{"compound": "cubic PdSbTe", "space_group": "#198", "method": "r²SCAN", "phonon energy at which the cumulative resistivity at 77 K reaches 50% of its total [meV]": 10}
{"compound": "tetragonal HfTiN2", "space_group": "#141", "method": "r²SCAN", "phonon energy at which the cumulative resistivity at 77 K reaches 50% of its total [meV]": 16}